With DFT-r2SCAN, we obtain for CsHSO3 [R3m] a theoretical least direct gap of 6.68 eV.
Calculations on L12 Pt3Sn [Pm-3m] (-1% biaxial strain in the (001) plane) with DFT-PBE yield a density of states within about 0.2 eV of the Fermi level of 0.287 states/eV per atom and a mean Fermi velocity of 3.215 10⁵ m/s.
Calculations on CdHg3S4 [#215] with Stillinger-Weber (force field) yield an energy of mixing from HgS and CdS in the F-43m structure of 0.033 meV/atom.
Calculations on AlBe2GeTi2 [#187] with DFT-r2SCAN yield a volume of 13.2 Å³ per atom.
Calculations on CNTi2 [#166] (on the lattice of Hf2CN) with DFT-PBEsol yield a resistivity times mean free path, ρλ (in the basal plane) of 9.320 10⁻¹⁶ Ω m² and a resistivity times mean free path, ρλ (along c) of 10.20 10⁻¹⁶ Ω m².
Calculations on NbSe2Br2 [C2/m] with r2SCAN+D4 yield a theoretical least direct gap of 1.18 eV.
With r2SCAN+rVV10, we obtain for D022-Ga3Ti a magnetic moment of 0.00 μB per atom.
With DFT-HSE06, we obtain for LiS2Sc [#166] a bulk modulus in HSE06 of 59 GPa, a shear modulus in HSE06 of 39 GPa and a Young's modulus in HSE06 of 95 GPa.
Calculations on Gd4MgZn [#123] with DFT-PBE yield a largest atomic moment of 7.28 μB, a magnetisation of 2.07 T, a size of the spin polarisation at Fermi level of 27 % and a lead of parallel spins over the best other order of 9 meV per magnetic atom.
Calculations on Ba2O7Si2Tl2 [#166] with DFT-r2SCAN yield a magnetic moment of 0.00 μB per atom.
Calculations on β-cristobalite O2Si [#122] with DFT-PBEsol yield a lowest optical phonon at the zone centre (negative if imaginary) of 124.6 cm⁻¹.
With DFT (LDA), we obtain for Ti4Al2BiSb [Pmm2] (2 + 2 superlattice) a formation energy of -0.22 eV per atom.
With DFT-r2SCAN, we obtain for Pd5AlP [P4/mmm] a formation energy of -0.68 eV per atom.
Calculations on AgCF3O3S [#146] with DFT-r2SCAN yield a formation energy of -1.29 eV per atom.
With DFT-HSE06, we obtain for CsGaSe2-mC16 a theoretical least direct gap of 3.63 eV.
With DFT (LDA), we obtain for VPtS4 [P2/m] (at 2 GPa) a density of states within about 0.2 eV of the Fermi level of 0.447 states/eV per atom, a spin polarisation near the Fermi level of 67.55 % and a largest spin moment on one atom of 0.937 μB.